Simulation summary

Compound; Space group; Method; Remark; Energy of mixing from Ba2SeTe and Ba2SeS in the P4/mmm structure [meV/atom]
Ba6Se3TeS2; C2/m, #12; AM05; doubtful: it includes the strain energy of another functional's geometry; 1.917